Calculated properties

Q: What does HSE06 give for DyCuSn [P63mc]?
A: The intrinsic a-axis conductivity normalised by the relaxation time τ at 300 K is 130 ×10¹⁸ per Ω m s, the intrinsic a-axis conductivity normalised by the relaxation time τ at 600 K is 130 ×10¹⁸ per Ω m s, the intrinsic a-axis conductivity normalised by the relaxation time τ at 900 K is 130 ×10¹⁸ per Ω m s, the conductivity-to-relaxation-time ratio (undoped, c direction, 300 K) is 44 ×10¹⁸ per Ω m s, the conductivity-to-relaxation-time ratio (undoped, c direction, 600 K) is 45 ×10¹⁸ per Ω m s and the conductivity-to-relaxation-time ratio (undoped, c direction, 900 K) is 47 ×10¹⁸ per Ω m s.

Q: What does r²SCAN+rVV10 give for MnOs2O8 [P-1]?
A: The V/N is 12.7 Å³ per atom.